Calculated properties

At the r²SCAN level, Rh2PdGa2 [P4/mbm] shows a permittivity at 633 nm (ε1) of -9.4 and a permittivity at 633 nm (ε2) of 19.
According to r²SCAN, In8MgSn2 [P4/mmm, No. 123] has a permittivity at 633 nm (ε1) of -39 and a permittivity at 633 nm (ε2) of 22.
According to r²SCAN, CaCuGaY [F-43m, No. 216] has a permittivity at 633 nm (ε1) of 3.8 and a permittivity at 633 nm (ε2) of 13.
According to r²SCAN, AuNi3Y4 [Pmm2, No. 25] has a permittivity at 633 nm (ε1) of -3.4 and a permittivity at 633 nm (ε2) of 18.
According to r²SCAN, AuZn5Zr6 [Immm, No. 71] has a permittivity at 633 nm (ε1) of 3.9 and a permittivity at 633 nm (ε2) of 23.
At the r²SCAN level, Ga3PdRu2 [P4/mmm, No. 123] shows a permittivity at 633 nm (ε1) of 5.5 and a permittivity at 633 nm (ε2) of 12.
At the r²SCAN level, Y2C (diyttrium carbide) [P63/mmc, No. 194] shows a permittivity at 633 nm (ε1) of 6.9 and a permittivity at 633 nm (ε2) of 9.6.
At the r²SCAN level, AgSnSe2 (silver tin diselenide) [R-3m, No. 166] shows a permittivity at 633 nm (ε1) of 11 and a permittivity at 633 nm (ε2) of 20.
According to r²SCAN+rVV10, LaSe2 (lanthanum diselenide) [I4/mmm, No. 139] has a permittivity at 633 nm (ε1) of 2.4 and a permittivity at 633 nm (ε2) of 2.0.
According to r²SCAN, CoNiV [Cmcm, No. 63] has a permittivity at 633 nm (ε1) of 11 and a permittivity at 633 nm (ε2) of 46.
At the r²SCAN level, Au3La2Sn [Pmm2, No. 25] shows a permittivity at 633 nm (ε1) of -0.54 and a permittivity at 633 nm (ε2) of 15.
At the r²SCAN level, NbMoRhPt [Pmmm] shows a permittivity at 633 nm (ε1) of 4.0 and a permittivity at 633 nm (ε2) of 40.